First-principles data

Compound & Space group & Method & Result \\
\hline
monoclinic strontium tin molybdenum oxide (Sr$_2$SnMoO$_6$) & P2$_1$/c & r2SCAN & pressure derivative of the band gap -5.8 meV/GPa; calculated hydrostatic deformation potential of the gap (dE_g/dlnV) 0.99 eV; calculated dE_g^dir/d ln V 0.99 eV; logarithmic volume derivative of the magnetic moment 0.08; bulk modulus under hydrostatic loading 169 GPa \\
Rb6Si10O23 & Amm2 & r2SCAN & pressure derivative of the band gap 104 meV/GPa; calculated hydrostatic deformation potential of the gap (dE_g/dlnV) -4.14 eV; calculated dE_g^dir/d ln V -4.32 eV; bulk modulus under hydrostatic loading 40.0 GPa \\
Rb2MnCl2F2 & I4/mmm & r2SCAN+U & pressure derivative of the band gap 78.5 meV/GPa; calculated hydrostatic deformation potential of the gap (dE_g/dlnV) -2.28 eV; calculated dE_g^dir/d ln V -2.47 eV; logarithmic volume derivative of the magnetic moment 0.03; bulk modulus under hydrostatic loading 29.0 GPa \\
GaAlSe2 & I4/mcm & r2SCAN & pressure derivative of the band gap -74.9 meV/GPa; calculated hydrostatic deformation potential of the gap (dE_g/dlnV) 2.36 eV; calculated dE_g^dir/d ln V 2.78 eV; bulk modulus under hydrostatic loading 31.5 GPa \\
monoclinic C$_{16}$H$_{30}$N$_2$O$_4$ & C2 & r2SCAN+rVV10 & pressure derivative of the band gap 268 meV/GPa; calculated hydrostatic deformation potential of the gap (dE_g/dlnV) -2.82 eV; calculated dE_g^dir/d ln V -2.82 eV; bulk modulus under hydrostatic loading 10.5 GPa \\
NiMoO4 & Cmcm & r2SCAN+U & pressure derivative of the band gap -19.1 meV/GPa; calculated hydrostatic deformation potential of the gap (dE_g/dlnV) 1.35 eV; calculated dE_g^dir/d ln V 0.78 eV; logarithmic volume derivative of the magnetic moment 0.05; bulk modulus under hydrostatic loading 70.5 GPa \\
C4H14Cl2N2O & C2/c & r2SCAN+rVV10 & pressure derivative of the band gap 146 meV/GPa; calculated hydrostatic deformation potential of the gap (dE_g/dlnV) -3.27 eV; calculated dE_g^dir/d ln V -3.48 eV; bulk modulus under hydrostatic loading 22.3 GPa \\
orthorhombic cesium cerium sulfide (Cs$_2$Ce$_2$S$_5$) & Cmce & r2SCAN+rVV10 & pressure derivative of the band gap 1.1 meV/GPa; calculated hydrostatic deformation potential of the gap (dE_g/dlnV) -0.05 eV; calculated dE_g^dir/d ln V -0.08 eV; bulk modulus under hydrostatic loading 43.4 GPa \\
HgCN2 & P21/c & r2SCAN+rVV10 & pressure derivative of the band gap -13.9 meV/GPa; calculated hydrostatic deformation potential of the gap (dE_g/dlnV) 0.51 eV; calculated dE_g^dir/d ln V 1.28 eV; bulk modulus under hydrostatic loading 36.7 GPa \\
orthorhombic strontium thioaluminate & Cccm & r2SCAN & pressure derivative of the band gap -34.4 meV/GPa; calculated hydrostatic deformation potential of the gap (dE_g/dlnV) 1.32 eV; calculated dE_g^dir/d ln V 1.11 eV; bulk modulus under hydrostatic loading 38.5 GPa \\
BaRu2Xe5F22 & Fmmm & r2SCAN & pressure derivative of the band gap -44.8 meV/GPa; calculated hydrostatic deformation potential of the gap (dE_g/dlnV) 0.79 eV; calculated dE_g^dir/d ln V 2.83 eV; logarithmic volume derivative of the magnetic moment 0.00; bulk modulus under hydrostatic loading 17.7 GPa \\
monoclinic Ca$_5$Si$_2$O$_8$(CO$_3$) & P2$_1$/c & r2SCAN & pressure derivative of the band gap 64.4 meV/GPa; calculated hydrostatic deformation potential of the gap (dE_g/dlnV) -5.37 eV; calculated dE_g^dir/d ln V -5.79 eV; bulk modulus under hydrostatic loading 83.5 GPa \\
monoclinic C$_5$H$_6$N$_2$S & C2/c & r2SCAN+rVV10 & pressure derivative of the band gap -86.4 meV/GPa; calculated hydrostatic deformation potential of the gap (dE_g/dlnV) 1.13 eV; calculated dE_g^dir/d ln V 1.43 eV; bulk modulus under hydrostatic loading 13.1 GPa \\
BaCuIrO6 & C2 & r2SCAN & pressure derivative of the band gap -8.7 meV/GPa; calculated hydrostatic deformation potential of the gap (dE_g/dlnV) 0.68 eV; calculated dE_g^dir/d ln V 0.26 eV; logarithmic volume derivative of the magnetic moment 0.07; bulk modulus under hydrostatic loading 78.1 GPa \\
monoclinic calcium zinc tin fluoride (Ca$_2$ZnSnF$_8$) & P2/m & r2SCAN & pressure derivative of the band gap -20.3 meV/GPa; calculated hydrostatic deformation potential of the gap (dE_g/dlnV) 1.67 eV; calculated dE_g^dir/d ln V 0.48 eV; bulk modulus under hydrostatic loading 82.3 GPa \\
hexagonal BaCdOS & P6$_3$mc & r2SCAN & pressure derivative of the band gap 36.4 meV/GPa; calculated hydrostatic deformation potential of the gap (dE_g/dlnV) -2.00 eV; calculated dE_g^dir/d ln V -2.00 eV; bulk modulus under hydrostatic loading 54.8 GPa \\